Computed values

- LiAg2NpSe4 (P2/m, monoclinic): r2SCAN neptunium site moment 2.93 μB